First-principles data

Crystal, Symmetry, System, Functional, Remark, Result
TaTlS3, Pnma, "point defect V_{Ta}, at the defect's most favorable μ limit", r²SCAN with HSE06 band edges, further charges may be stable, energy of formation for net charge +1 with the electron chemical potential at the VBM 0.77 eV; energy of formation for net charge 0 with the electron chemical potential at the VBM 1.39 eV; energy of formation for net charge -1 with the electron chemical potential at the VBM 1.67 eV; energy of formation for net charge -3 with the electron chemical potential at the VBM 4.01 eV; energy of formation for net charge -4 with the electron chemical potential at the VBM 5.59 eV; energy of formation for net charge -5 with the electron chemical potential at the VBM 5.95 eV
Na2AgAlAs2, Ibam, -, HSE06 hybrid DFT, -, theoretical lowest direct bandgap 1.12 eV; theoretical energy gap including spin-orbit interaction 1.11 eV
BaY2Si3O10, P21/m, -, PBE0, -, enthalpy of formation -3.32 eV atom⁻¹
"amorphous silicon-carbon-nitrogen-hydrogen (47 at.% Si, 30 at.% C, 17 at.% N and 6 at.% H, mass density 2.497 g cm⁻³)", -, -, r²SCAN with HSE06's shift, a learned potential made the glass; this method failed a lab check: refractive index, index of refraction (n) for 633 nm light 2.606